Calculated properties

When TaCoCa2O6 (R-3) (temperature: 300) is calculated with Boltzmann equation in PET-MAD, on a structure that the potential relaxed and DFT didn't, the average κ_L at 300 K (MLIP, BTE) is 3.22 W/mK, the κ_L along the highest-κ_L direction (BTE, MLIP, 300 K) is 3.27 W/mK, the Boltzmann-transport lattice thermal conductivity κ_l along the poorest-conducting direction at 300 K from a machine-learned force field is 3.11 W/mK, the max-to-min anisotropy ratio of the phonon thermal conductivity at 300 K from BTE calculations with a machine-learned force field is 1.05, the isotopically pure mean κ_L at 300 K (MLIP, BTE) is 3.23 W/mK and the average fractional linewidth Γ/ω at T = 300 K from the phonon BTE with an ML potential is 3.0 %.
When Al2SrGeO6 (P21) is calculated with r²SCAN, the density is 2.83 g/cm^3, the signed distance to the hull of all other phases (positive above) is 70 meV/atom and the E_coh is 5.83 eV/atom.
We ran VASP (PBEsol with hybrid band edges) on GaAs:Zn (N_Zn = 10^19.7 cm⁻³, T_growth = 1000 °C, anion share = 0.65) and found that its log10 hole carrier concentration (cm-3) is 19.70, its acceptor ionisation energy is 0.0223 eV, its log10 dopant solubility [cm^-3] is 20.52 and its μ − μ_sat is -0.366 eV.
When beta-lead fluoride is calculated with GGA-PBEsol (remark: doubtful), the heat-capacity-weighted average of the mode Grüneisen parameters at 300 K is 2.722. In the lab, it shows a Grüneisen parameter of 2.08 (fluorite, thermal expansion data).
We ran r2SCAN+D4 on Nb2O7Te (P212121) and found that its lowest zone-center optical phonon frequency is 27 1/cm, its maximum zone-center phonon frequency with LO-TO splitting is 954 1/cm and its lowest principal value of static ε_r is 19.56.
When IrHf3 (I-42m) is calculated with r²SCAN, the atomic volume is 20 A^3/atom.
When Ni5Li2H7 (C2/m) is calculated with r²SCAN, the ΔE_f is -0.2 eV/atom.
When Sb3O6B (R3) is calculated with HSE, the theoretical E_g is 4.4 eV.
When InScRb2O4 (P2/m) is calculated with r²SCAN, the magnetic moment per atom is 0.0 μ_B/atom.
When thorium diboride (ThB2) (P6/mmm) is calculated with GGA-PBEsol, the electrical resistivity at 300 K is 12 μΩ-cm.
When Mg2HgZn2Se5 (I-4m2) is calculated with r2SCAN+rVV10, the density is 5.13 g/cm^3, the signed distance to the hull of all other phases (positive above) is 29 meV/atom and the E_coh is 3.07 eV/atom.
We ran HSE on cubic boron arsenide (+1.2% biaxial strain in the (111) plane) and found that its theoretical E_g is 1.8 eV. In the lab, unstrained BAs (cubic, F-43m) shows a band gap of 1.81 eV.